{"compound": "Bi2SbS4Br", "space_group": "C2/m", "method": "r2SCAN+rVV10", "energy above hull [meV/atom]": 29, "cohesive energy [eV/atom]": 3.17, "density [g/cm³]": 6.32, "formation energy with spin-orbit coupling [eV/atom]": -0.375}
{"compound": "CuAl2-type FeZr2", "system": "double counting: fixed, bands: r2scan, kelvin: 600", "method": "r2SCAN+DMFT at 600 K with a fixed double counting", "resistivity's change with a tenth of the assumed scattering rate [%]": 57}
{"compound": "Mn2Nb", "space_group": "P63/mmc", "system": "dilute-limit Au incorporation", "method": "r2SCAN meta-GGA", "remark": "it replaces Mn; with a chemical potential of -0.08 eV for the replaced atom", "heat of solution from its element [eV]": -0.05}
{"compound": "Mg2Pt3Ga2", "space_group": "R-3m", "system": "In substituting for Ga, 1 in 14", "method": "r2SCAN meta-GGA", "density of states within about 0.4 eV of the Fermi level [states/eV per atom]": 0.226}
{"compound": "BLa3O3S3", "space_group": "P-1", "system": "p-type transport", "method": "r2SCAN with spin–orbit coupling", "Seebeck coefficient at 600 K (doping 1e+18 per cm³) [μV/K]": 634, "Seebeck coefficient at 600 K (doping 1e+19 per cm³) [μV/K]": 437, "Seebeck coefficient at 600 K (doping 1e+20 per cm³) [μV/K]": 245, "Seebeck coefficient at 600 K (doping 1e+21 per cm³) [μV/K]": 91}
{"compound": "AlH8LiN4", "space_group": "P21/c", "method": "r2SCAN+rVV10", "elastic constant (C11) [GPa]": 25.2, "elastic constant (C12) [GPa]": 10.8, "elastic constant (C13) [GPa]": 13.4, "elastic constant (C22) [GPa]": 27.1, "elastic constant (C23) [GPa]": 12.1, "elastic constant (C33) [GPa]": 21.9}
{"compound": "Au(111) on LaOCl(001) (matlockite structure)", "method": "r2SCAN+rVV10", "spacing [Å]": 3.15}
{"compound": "AlS2Sn", "space_group": "C2/c", "method": "r2SCAN+rVV10", "energy above hull [meV/atom]": 104, "cohesive energy [eV/atom]": 4.16, "density [g/cm³]": 3.57, "formation energy with spin-orbit coupling [eV/atom]": -0.814}
{"compound": "AsGeTi", "space_group": "P4/nmm", "method": "r2SCAN meta-GGA", "states at the Fermi level [per eV per atom]": 0.35}
{"compound": "GeKTe3V", "space_group": "P21/m", "method": "r2SCAN+rVV10 shifted to the HSE06 gap", "refractive index at long wavelengths": 3.56, "electronic permittivity": 12.7, "refractive index at 589 nm": 3.37, "birefringence at long wavelengths": 1.238, "birefringence at 589 nm": 0.691, "onset of direct absorption at 1 per μm [eV]": 0.65}
{"compound": "In2Mo3Nb6Pt", "space_group": "P42/mmc", "method": "r2SCAN meta-GGA", "volume [Å³ per atom]": 17.5}
{"compound": "As2Be", "space_group": "C2/c", "system": "Ge_As, at (0.24, 0.31, 0.25), Wyckoff 8f, defect E_form minimized over allowed chemical potentials", "method": "r2SCAN with HSE06 band edges", "formation energy with Fermi level at valence band top (charge 0) [eV]": 1.23, "formation energy with Fermi level at valence band top (charge -1) [eV]": 1.26}